DFT results

Crystal; Symmetry; Method; Remark; Result
PtGaSi; P4/nmm; r2SCAN meta-GGA; -; volume of the unit cell (6 atoms) 99.78 Å³
GeSiC2; P63mc; r2SCAN+D3(BJ); -; "volume of the unit cell (8 atoms) 88.70 Å³; volume per atom 11.09 Å³"
Re2AuGa; P4/mmm; DFT (PBEsol); -; "volume of the unit cell 59.54 Å³; number of formula units Z 1; volume per atom 14.88 Å³"
LiSeAsS; Cm; DFT (PBEsol); -; "volume of the unit cell 157.2 Å³; number of atoms in the cell 8"
Hg3MoO4; C2/c; r2SCAN+rVV10; -; "volume of the unit cell 590.1 Å³; number of formula units Z 4"
Ti2NbVO8; Pmmm; DFT (PBEsol); -; "volume of the unit cell 126.8 Å³; number of atoms in the cell 12"
H8Mn3P2O12; P21/c; r2SCAN+rVV10; not the ground state; volume of the unit cell (50 atoms) 455.2 Å³
Sn7C; P-43m; DFT (PBEsol); -; volume of the unit cell (Z = 1) 234.5 Å³
GdSbAt6; C2; r2SCAN+rVV10; -; volume of the unit cell (Z = 2) 722.7 Å³
KAg3S2; P-3m1; r2SCAN+rVV10; -; volume of the unit cell (6 atoms) 153.6 Å³
OF2; Aea2; HSE06+D3; -; "volume of the unit cell 213.6 Å³; number of atoms in the cell 12"
SrTb2O4; Pnma; r2SCAN meta-GGA; -; volume of the unit cell (Z = 4) 414.1 Å³
Th3Ni2CuIn3; P-62m; r2SCAN meta-GGA; -; volume of the unit cell (9 atoms) 196.2 Å³
MoO2Cl2; Fmm2; DFT (PBE); -; volume of the unit cell (Z = 4) 488.0 Å³
TiV3Al2C2; P3m1; r2SCAN meta-GGA; -; "volume of the unit cell 98.16 Å³; number of atoms in the cell 8"
LaNiIO6; P312; r2SCAN meta-GGA; -; "volume of the unit cell 120.9 Å³; number of formula units Z 1"